Calculated properties

Crystal  Space group  Functional  Result
X2-YSO (Y2SiO5)  -  r²SCAN  vibrational entropy (50 K) 8.0 J/(mol K); vibrational entropy (100 K) 33.6 J/(mol K); vibrational entropy (200 K) 92.8 J/(mol K); vibrational entropy (298 K) 144.0 J/(mol K); vibrational entropy (600 K) 259.2 J/(mol K); vibrational entropy (1000 K) 354.4 J/(mol K)
Ti2Al5  C2/m, no. 12  PBEsol+DMFT  electronic heat capacity coefficient γ 11.970 mJ/(mol K²)
Mg2NbGa4  I4/mmm, no. 139  r²SCAN  energy above hull 97 meV/atom; cohesive energy 3.20 eV/atom; states at Fermi level 0.36 per eV per atom; unenhanced Sommerfeld coefficient 6.02 mJ/(mol K²); density 5.43 g/cm³
Y3Cu2Au4  C2/m, no. 12  r²SCAN  energy above hull 56 meV/atom; cohesive energy 4.45 eV/atom; states at Fermi level 0.55 per eV per atom; unenhanced Sommerfeld coefficient 11.79 mJ/(mol K²); density 10.61 g/cm³; formation energy with spin-orbit coupling -0.713 eV/atom
Mn5Co2  R-3m, no. 166  r²SCAN  energy above hull 65 meV/atom; cohesive energy 3.79 eV/atom; states at Fermi level 0.49 per eV per atom; unenhanced Sommerfeld coefficient 8.12 mJ/(mol K²); density 7.31 g/cm³
SrPdGe2  Cmcm, no. 63  r²SCAN  energy above hull 18 meV/atom; cohesive energy 4.08 eV/atom; states at Fermi level 0.44 per eV per atom; unenhanced Sommerfeld coefficient 4.20 mJ/(mol K²); density 6.48 g/cm³
Y3RuO7  Amm2, no. 38  r²SCAN  vibrational entropy (50 K) 15 J/(mol K); vibrational entropy (100 K) 55 J/(mol K); vibrational entropy (200 K) 146 J/(mol K); vibrational entropy (298 K) 224 J/(mol K); vibrational entropy (600 K) 392 J/(mol K); vibrational entropy (1000 K) 526 J/(mol K)
ScNbIn  I4mm, no. 107  PBEsol+DMFT  electronic heat capacity coefficient γ 9.228 mJ/(mol K²)